Calculated properties

* C15 Laves phase BaPt2: LDA density of states N(E) averaged over approximately E_F ± 0.2 eV 0.568 states/eV per atom
* ScAgCd2 (space group #225), +1.6% equibiaxial strain in (111): PBEsol density of states N(E) averaged over approximately E_F ± 0.2 eV 0.448 states/eV per atom, ⟨v_F⟩ 5.623 10⁵ m/s, strain energy E_s 5.481 meV per atom, average in-plane stress (tensile positive) 2.820 GPa
* VMoC2 (space group #160): r²SCAN+SOC density of states N(E) averaged over approximately E_F ± 0.2 eV 0.482 states/eV per atom, ⟨v_F⟩ 3.757 10⁵ m/s
* InAl3NSb3 (space group #25): r2SCAN density of states N(E) averaged over approximately E_F ± 0.2 eV 0.093 states/eV per atom
* Zr3TaSe8 (space group #166), 2D form, 1L: mBEEF density of states N(E) averaged over approximately E_F ± 0.2 eV 0.379 states/eV per atom
* Hf4BC3 (space group #221), +0.8% axial strain in the [111] direction: BLYP density of states N(E) averaged over approximately E_F ± 0.2 eV 0.279 states/eV per atom, strain energy E_s 0.904 meV per atom, stress along the uniaxial loading direction (positive for tension) 2.715 GPa
* YAgAs (space group P-6m2): TM density of states N(E) averaged over approximately E_F ± 0.2 eV 0.543 states/eV per atom, ⟨v_F⟩ 4.538 10⁵ m/s
* Rh5InAl4 (space group #123): HSE06 density of states N(E) averaged over approximately E_F ± 0.2 eV 0.217 states/eV per atom
* Ni2Sn3 (space group P63/mmc): PBEsol density of states N(E) averaged over approximately E_F ± 0.2 eV 0.345 states/eV per atom, Hill shear modulus 50.03 GPa, E_Hill 130.1 GPa, elastic constant C11 165.2 GPa, elastic constant C12 88.49 GPa, elastic constant C13 71.87 GPa
* Ta5Cr (space group #12), +2% axial strain in the [001] direction: HSE06 density of states N(E) averaged over approximately E_F ± 0.2 eV 0.826 states/eV per atom, strain energy E_s 3.678 meV per atom, stress along the uniaxial loading direction (positive for tension) 3.369 GPa
* Hf2GaN (space group #194): HSE06 density of states N(E) averaged over approximately E_F ± 0.2 eV 0.256 states/eV per atom
* LuCoNiAs2 (space group #129): PBEsol density of states N(E) averaged over approximately E_F ± 0.2 eV 0.498 states/eV per atom
* Pt4NiAg(101) (space group #123), 8.0 Å thick film: HSE06 density of states N(E) averaged over approximately E_F ± 0.2 eV 0.387 states/eV per atom, degree of spin polarisation around E_F -11.36 %, highest spin magnetic moment among all atomic sites 1.472 μB
* Ti2Nb2N3 (space group #139): HSE06 density of states N(E) averaged over approximately E_F ± 0.2 eV 0.369 states/eV per atom, Hill shear modulus 165.2 GPa, E_Hill 415.1 GPa, elastic constant C11 548.6 GPa, elastic constant C12 143.0 GPa, elastic constant C13 151.1 GPa
* MgZnSiAl2 (space group #107), +3% axial strain in the [110] direction: r2SCAN density of states N(E) averaged over approximately E_F ± 0.2 eV 0.303 states/eV per atom, strain energy E_s 3.197 meV per atom, stress along the uniaxial loading direction (positive for tension) 2.010 GPa
* AgAl (space group #63): HSE06 density of states N(E) averaged over approximately E_F ± 0.2 eV 0.213 states/eV per atom